Simulation summary

Q: What does r²SCAN with HSE06 band edges give for N on O's site in TiO2-II [Pbcn] (remark: further charges may be stable)?
A: The zero-phonon line energy E_ZPL for capture of an electron by the defect with charge 0 is 2.44 eV, the reorganisation energy λ for electron capture by a centre of charge 0 is 0.87 eV, the average vibrational quantum for electron capture by a centre of charge 0 is 63 meV, the lower bound to the Huang-Rhys S factor for electron capture at a centre in charge state 0 is 13.8 and the photoluminescence peak energy for radiative recombination of a conduction-band electron with the defect in charge state 0 is 1.57 eV.